CdSnGePAs (P1)
functional: DFT (LDA)
unit cell volume (Z = 1): 114.7 Å³

As4Ga5P (#166)
functional: PET-OMAD-S (machine-learned potential)
unit cell volume (hexagonal axes, 30 atoms): 546.4 Å³

O16SiV3Y4 (#21)
functional: r2SCAN+U
unit cell volume: 630.7 Å³
number of formula units Z: 2

ZrTiSi (P4/nmm)
functional: r2SCAN-L
unit cell volume (6 atoms): 105.5 Å³

AuInNiSn (#12)
functional: DFT-r2SCAN
unit cell volume (Z = 4): 313.0 Å³
volume per atom: 19.56 Å³

PbSe2Sn (#123)
functional: DFT-PBEsol
unit cell volume: 109.6 Å³
number of formula units Z: 1

Be2SSe (#65)
functional: DFT-HSE06
unit cell volume: 262.0 Å³
number of atoms in the cell: 16
volume per atom: 16.37 Å³

Ir3Si4Y2 (#64)
functional: DFT-r2SCAN
unit cell volume: 585.0 Å³
number of atoms in the cell: 36